Sc5IrIn4 (P4/mmm), ε_biax = +1% in the (001) plane; GGA-PBEsol; electronic DOS in a window of about ±0.2 eV centered on the Fermi energy: 0.786 states/eV per atom; E_strained − E_unstrained: 0.877 meV atom⁻¹; mean in-plane stress σ∥ (positive = tensile): 0.849 GPa
Ti4TaN5 (I4/m); r²SCAN; phonon-limited resistivity at 300 K along the most conductive direction (r2SCAN): 19.96 μΩ cm; ρ_max/ρ_min over crystal directions in r2SCAN: 1.31; r2SCAN electron-phonon resistivity at 77 K in the Ziman approximation: 2.46 μΩ cm; phonon-limited temperature coefficient of resistivity α (r2SCAN, 300 K): 0.407 % per K; τ_Drude (300 K, r2SCAN): 3.9 fs; plasma energy ħω_p (r2SCAN): 7.26 eV
roemerite (Fe3(SO4)4·14H2O); r2SCAN+SOC; magnetic anisotropy constant K: 0.13 MJ/m³; magneto-crystalline anisotropy energy E_MCA: 0.16 meV per magnetic atom; μ₀H_a: 1.2 T; magnetic hardness parameter κ: 1.45; theoretical maximum energy product: 15 kJ/m³; total spin magnetisation (μ₀M_spin): 0.28 T
ordered GeTe0.75Se0.25 (R3m), holes; r2SCAN+SOC (remark: The undoped crystal's own electrons and holes change the coefficient by 10 μV/K or more up to 10¹⁹ per cm³ at 600 K and up to 10²⁰ at 900 K, and the second set's often at heavier doping and lower temperature too. Those values hang on the gap, and on giving electrons and holes the same relaxation time. r2SCAN usually makes a gap too narrow. HSE06 gives these bands a gap of 0.42 eV); absolute Seebeck coefficient S(T = 600 K) at doping level N = 1e+18 cm⁻³: 186 μV/K; absolute Seebeck coefficient S(T = 600 K) at doping level N = 1e+19 cm⁻³: 343 μV/K; absolute Seebeck coefficient S(T = 600 K) at doping level N = 1e+20 cm⁻³: 216 μV/K; absolute Seebeck coefficient S(T = 600 K) at doping level N = 1e+21 cm⁻³: 64 μV/K
NaTl2SbCl6 (P2_1/c); r2SCAN+rVV10; principal EFG component Vzz at the Na site: 0.157 ×10²¹ V/m²; sodium electric field gradient (EFG) asymmetry parameter: 0.95; size of the Na NMR quadrupolar coupling CQ: 0.395 MHz; highest zero-field quadrupole resonance frequency of the Na nuclei: 0.225 MHz; principal EFG component Vzz at the Tl site: -3.29 ×10²¹ V/m²; thallium electric field gradient (EFG) asymmetry parameter: 0.44
Sc3NbO (Pm-3m); r²SCAN; scandium 3d density of states at the Fermi energy per eV per scandium atom: 0.67; niobium 4d density of states at the Fermi energy per eV per niobium atom: 1.68; oxygen 2p density of states at the Fermi energy per eV per oxygen atom: 0.029
Y6GeV5O24 (P-1); r2SCAN+U; cell volume per atom: 13.4 A^3/atom
Rb2NpBr4Cl2 (C2/m); r2SCAN+rVV10; mh* along c: 2.5 m₀; mh* (∥ b): 5.0 m₀; mh* normal to the bc plane: 21 m₀
Y(AsF6)(BF4)2 (P2_1/m); r²SCAN; net magnetic moment μ: 0.00 μB per atom
LiCo5S8 (F-43m); r²SCAN; highest lattice vibrational frequency: 466 cm^-1; arithmetic mean of the phonon frequencies: 272 cm^-1; Debye temperature from the mean phonon frequency: 522 K; width of the largest phonon bandgap: 71 cm^-1; E_ZPE: 50.6 meV atom⁻¹; cV(298 K): 0.537 J/(g K)
CsHoZnTe3 (Cmcm), geometry optimized at the r²SCAN+rVV10 level; G₀W₀@HSE06 (remark: 4f levels left out); calculated energy gap: 2.81 eV [expt.: band gap = 2.12 eV (orthorhombic, approximate)]
gallium arsenide (F-43m), As-vacancy-assisted migration of As-site Te, zinc-blende, +2 charge state; r²SCAN (remark: The guest and the vacancy have formal charges of one sign, so they may repel, and be kept together only by the definition; The lowest form's or the saddle's largest moves, in the smaller cell and then in HSE06, add up to over 0.8 Å, so HSE06's value is less sure); 3D migration energy barrier Em: 2.77 eV